First-principles data

ScH2 on Ge(111) | r2SCAN meta-GGA | interface energy: 0.50 J/m²
Cr$_{2}$Pd$_{9}$Au in P4/mmm, no. 123 | r2SCAN meta-GGA | states at Fermi level with spin-orbit coupling: 1.38 per eV per atom
FrGdS$_{2}$ in R-3m, no. 166, Mössbauer signal from 155Gd nuclei | r2SCAN+rVV10 | isomer shift against a source in SmPd3 (Gd): 0.52 mm/s | quadrupole coupling (Gd): 2.59 mm/s | field gradient Vzz (Gd): 5.89 ×10²¹ V/m² | field gradient's asymmetry (Gd): 0.01
FrVMo$_{2}$O$_{8}$ in P-3m1, no. 164 | r2SCAN+U | energy above hull: 0.0 meV/atom | density: 4.19 g/cm³ | formation energy with spin-orbit coupling: -2.170 eV/atom
Ag$_{3}$CrTi$_{3}$S$_{8}$ in R-3m, no. 166 | r2SCAN meta-GGA | states at the Fermi level: 0.21 per eV per atom
ZrIr$_{7}$ in Fm-3m, no. 225 | OFR2 | volume: 14.7 Å³/atom
Cs$_{2}$LiPS$_{4}$ in P-1, no. 2 | HSE06 hybrid DFT | theoretical least direct gap: 4.02 eV | theoretical band gap with spin-orbit coupling: 4.01 eV
BaSr$_{2}$SnN in P4/mmm, no. 123 | DFT (PBEsol) | lowest optical phonon at the zone centre (negative if imaginary): 62.07 cm⁻¹ | resistivity from phonons at 300 K (in the basal plane): 74.92 μΩ cm | resistivity from phonons at 300 K (along c): 34.21 μΩ cm | electron-phonon coupling constant λ: 0.443 | electrons' mean free path at 300 K: 3.921 nm
Fr$_{3}$RbCu$_{4}$ in Pmmm, no. 47 | r2SCAN meta-GGA | formation energy: 0.59 eV/atom
(20-21)-oriented Fe$_{3}$Ge$_{2}$ surface in P-6m2, no. 187 | r2SCAN meta-GGA | surface energy: 1.37 J/m2
Pd$_{5}$Cu$_{4}$Au in P4/mmm, no. 123 | r2SCAN meta-GGA (remark: metallic, and in good metals electrons carry most of the heat) | bulk over shear modulus: 3.78 | longitudinal sound speed: 4.44 km/s | transverse sound speed: 1.96 km/s | mean sound speed: 2.22 km/s | Debye temperature: 275 K | minimum lattice thermal conductivity: 0.81 W/(m K)
Ag2MnCr2S6 in C2/m, at 300 K | r2SCAN meta-GGA | cubic forces at classical thermal displacements percent of harmonic: 17 | four phonon percent of heat carrying phonons scattering: 15 | tunnelling percent of conductivity: 3
L12 TiPd$_{3}$ in Pm-3m, no. 221, uniaxial [111] strain of +3% | HSE06 hybrid DFT (remark: without LO-TO splitting) | highest zone-center phonon: 229 cm-1
ordered Sn$_{0.2}$Ge$_{0.8}$ in R3m, no. 160 | DFT (PBEsol) | formation energy: 0.04 eV/atom
N$_{2}$O in Pnma, no. 62 | optB86b-vdW | volume: 15.6 Å³/atom
La3YIr2 in R-3m | r2SCAN meta-GGA | density: 7.84 g/cm³ | cohesive energy: 5.69 eV/atom | states at Fermi level: 0.88 per eV per atom
InGaSe$_{3}$ in R3m, no. 160 | SevenNet-l3i5+D3(BJ) (machine-learned potential) | shear modulus (Hill average): 14.38 GPa | Young's modulus (Hill average): 37.84 GPa | elastic constant C11: 75.09 GPa | elastic constant C12: 30.43 GPa | elastic constant C13: 16.99 GPa | elastic constant C33: 44.38 GPa
Mo$_{2}$AlRh in Pmm2, no. 25 | PET-OMat-S (machine-learned potential) | lowest optical phonon at the zone centre (negative if imaginary): -56.61 cm⁻¹
SnPtS$_{2}$Se$_{2}$ in Pm, no. 6 | GW (G₀W₀@r2SCAN) | theoretical smallest direct gap: 1.236 eV
(102)-oriented AgBSe$_{2}$ surface in I-42d, no. 122, Se-terminated, with Ag$_{2}$B$_{2}$Se$_{2}$ beneath, from the bulk band edges | r2SCAN meta-GGA | surface electron affinity: 3.33 eV
(100)-oriented YFeF$_{6}$ surface in C2/m, no. 12, 13.1-Å-thick slab | SCAN+rVV10 | magnetic moment: 0.62 μB/atom
Rb3(B12H12)Br in R-3m | r2SCAN meta-GGA | distance to the next valence band: 0.00 eV
Fe$_{2}$P$_{2}$O$_{7}$ in P2$_{1}$/c, no. 14, T = 300 K | r2SCAN+U | isochoric heat capacity: 2.49 MJ/(m³ K)
HfNiCu in Cmcm, no. 63 | r2SCAN meta-GGA | elastic constant (C11): 237 GPa | elastic constant (C12): 139 GPa | elastic constant (C13): 130 GPa | elastic constant (C22): 246 GPa | elastic constant (C23): 122 GPa | elastic constant (C33): 257 GPa
Ag$_{5}$AuF$_{4}$ in Cm, no. 8 | r2SCAN meta-GGA | hole mass (at 2° from a): 1.4 m_e | hole mass (along b): 22 m_e | hole mass (at 2° from the normal to the ab plane): 22 m_e
titanium monosilicide/Ga$_{2}$AsP(001) contact | r2SCAN meta-GGA | interface energy: 0.747 J/m²
HoTi$_{2}$Ga$_{4}$ in I4/mmm, no. 139 | r2SCAN meta-GGA | bulk modulus: 104 GPa
GeSbTe$_{3}$ in R-3, no. 148 | r2SCAN+rVV10 | highest phonon frequency: 290 cm-1 | mean phonon frequency: 109 cm-1 | Debye temperature of the mean phonon frequency: 209 K | widest phonon gap: 60 cm-1 | zero point energy: 20.3 meV/atom | isochoric specific heat at 298 K: 0.210 J/(g K)
Mg$_{3}$Au$_{2}$Zn$_{2}$P$_{4}$ in P-3m1, no. 164 | r2SCAN meta-GGA | permittivity at 633 nm (ε1): 17 | permittivity at 633 nm (ε2): 7.7
ordered Hg$_{0.5}$Cd$_{0.5}$Te in P-4m2, no. 115, neutral missing Cd atom | r2SCAN+rVV10 | change of the net moment by a vacancy: 0.00 μB
GaHf$_{5}$S$_{8}$ in C2/m, no. 12 | r2SCAN meta-GGA | bulk modulus: 57 GPa
Fr$_{2}$CuCr$_{4}$O$_{14}$·2H$_{2}$O in P-1, no. 2 | r2SCAN+U | field gradient Vzz (Fr): -12.3 ×10²¹ V/m² | field gradient's asymmetry (Fr): 0.76 | field gradient Vzz (Cu): -19.1 ×10²¹ V/m² | field gradient's asymmetry (Cu): 0.08 | quadrupole coupling size (Cu): 102 MHz | highest NQR line (Cu): 50.8 MHz